First-principles data

DFT-LDA run on sphalerite-type CdSe, ε_[001] = -1.6%, uniaxial finished: hole conductivity effective mass (directional harmonic mean) = 0.130 m₀, elastic strain energy = 0.560 meV per atom, σ (uniaxial, tension positive) = -0.389 GPa [experiment: unstrained CdSe (P63mc): hole mass 0.6 m_e]
WC run on c-BN, -3% (110) biaxial strain finished: hole conductivity effective mass (directional harmonic mean) = 0.527 m₀, elastic strain energy = 36.55 meV per atom, ⟨σ_∥⟩ (tension positive) = -34.54 GPa
optB86b-vdW run on rhombohedral ScInN2 [R-3m, #166] finished: hole conductivity effective mass (directional harmonic mean) = 0.418 m₀
AM05 run on W2S3Se, 2D form finished: hole conductivity effective mass (directional harmonic mean) = 0.431 m₀
DFT (PBE) run on half-Heusler TiNiSn, pressurized to 5 GPa finished: hole conductivity effective mass (directional harmonic mean) = 0.921 m₀
AM05 run on Sc2AlN3 [P3m1] (remark: doubtful) finished: hole conductivity effective mass (directional harmonic mean) = 2.641 m₀
DFT (PBEsol) run on β-cristobalite-type GeO2 [I-42d] (remark: doubtful) finished: hole conductivity effective mass (directional harmonic mean) = 2.820 m₀
DFT (PBEsol) run on rhombohedral Zn3InGaO6 [R3m, #160] finished: hole conductivity effective mass (directional harmonic mean) = 0.909 m₀
GLLB-SC run on PI3 [R-3], at 8 GPa finished: hole conductivity effective mass (directional harmonic mean) = 0.454 m₀
DFT (PBEsol) run on cubic Na4BrCl3 [Pm-3m, #221] finished: hole conductivity effective mass (directional harmonic mean) = 1.145 m₀, Hill-averaged shear modulus G_H = 14.54 GPa, polycrystalline Young's modulus (Hill) = 36.62 GPa, Γ-point frequency of the computational cell's topmost phonon branch = 201.5 cm⁻¹, mixing energy relative to NaCl and NaBr in the Fm-3m structure = 9.357 meV per atom, polycrystalline Poisson's ratio ν (Hill average) = 0.259
DFT (PBEsol) run on cubic CaPb3Te4 [Pm-3m, #221] finished: hole conductivity effective mass (directional harmonic mean) = 0.110 m₀, Hill-averaged shear modulus G_H = 24.48 GPa, polycrystalline Young's modulus (Hill) = 61.98 GPa, Γ-point frequency of the computational cell's topmost phonon branch = 147.8 cm⁻¹, polycrystalline Poisson's ratio ν (Hill average) = 0.266, aggregate compressional wave velocity V_P = 3.230 km/s
DFT (PBEsol) run on wurtzite CdS [P63mc], at 6 GPa finished: hole conductivity effective mass (directional harmonic mean) = 0.333 m₀ [experiment: CdS (P63mc) at ambient pressure: hole mass 0.81 m_e (300 K)]
DFT (PBEsol) run on monoclinic SnGe2O6 [C2, #5] (remark: doubtful) finished: hole conductivity effective mass (directional harmonic mean) = 5.234 m₀
DFT (PBEsol) run on O3-NaRhO2 [R-3m] (remark: doubtful) finished: hole conductivity effective mass (directional harmonic mean) = 4.713 m₀
DFT (r2SCAN) run on rhombohedral B6P [R-3m, #166], +2.4% (0001) biaxial strain (remark: doubtful: the k-points may have missed a band edge, or a crossing of bands) finished: hole conductivity effective mass (directional harmonic mean) = 0.650 m₀
DFT-LDA run on NaNO2 [Imm2], +0.5% biaxial strain in the (010) plane (remark: doubtful) finished: hole conductivity effective mass (directional harmonic mean) = 8.117 m₀
DFT (PBE) run on AlSb [F-43m] finished: hole conductivity effective mass (directional harmonic mean) = 0.165 m₀ [experiment: hole mass 0.39 m_e]
DFT (r2SCAN) run on zinc blende AlP finished: hole conductivity effective mass (directional harmonic mean) = 0.366 m₀
DFT (r2SCAN) run on zinc blende BP [F-43m, #216], ε_[001] = +2.4%, uniaxial finished: hole conductivity effective mass (directional harmonic mean) = 0.261 m₀, elastic strain energy = 6.968 meV per atom, σ (uniaxial, tension positive) = 8.116 GPa
r2SCAN+rVV10 run on tetragonal AlScIn2N4 [I-4m2, #119] finished: hole conductivity effective mass (directional harmonic mean) = 0.834 m₀
DFT (r2SCAN) run on LiHgPO4 [Pnma] finished: hole conductivity effective mass (directional harmonic mean) = 1.785 m₀
RPBE run on 2H delafossite CuGaO2, +1% (0001) biaxial strain (remark: doubtful) finished: hole conductivity effective mass (directional harmonic mean) = 3.572 m₀
WC run on orthorhombic SnSi3O8 [Fmm2, #42], pressurized to 1 GPa (remark: doubtful) finished: hole conductivity effective mass (directional harmonic mean) = 1.855 m₀
DFT-LDA run on B3As3N8 [Pm] (remark: doubtful) finished: hole conductivity effective mass (directional harmonic mean) = 1.390 m₀
DFT (PBEsol) run on monoclinic InGa3O6 [Cm, #8] (remark: doubtful) finished: hole conductivity effective mass (directional harmonic mean) = 3.221 m₀
GLLB-SC run on 1T-HfS2 [P-3m1], +1% uniaxial strain along [1-100] finished: hole conductivity effective mass (directional harmonic mean) = 0.740 m₀
DFT (r2SCAN) run on rock salt NaCl finished: hole conductivity effective mass (directional harmonic mean) = 1.328 m₀
DFT (PBE) run on B1 SrS, +1.5% (001) biaxial strain finished: hole conductivity effective mass (directional harmonic mean) = 0.531 m₀
GLLB-SC run on monoclinic ScGa2BAs4 [Pm, #6] (remark: doubtful) finished: hole conductivity effective mass (directional harmonic mean) = 0.658 m₀
DFT-LDA run on ZnTe [F-43m], -1% biaxial strain in the (001) plane finished: hole conductivity effective mass (directional harmonic mean) = 0.182 m₀, elastic strain energy = 1.268 meV per atom, ⟨σ_∥⟩ (tension positive) = -0.751 GPa [experiment: unstrained ZnTe (F-43m): hole mass 0.6 m_e (300 K)]
DFT-LDA run on cubic Rb2Te [Fm-3m, #225], with the lattice vectors of Rb2Se (remark: doubtful) finished: hole conductivity effective mass (directional harmonic mean) = 1.629 m₀
AM05 run on monoclinic Cu2InGaO4 [C2/m, #12], pressurized to 5 GPa (remark: doubtful) finished: hole conductivity effective mass (directional harmonic mean) = 2.669 m₀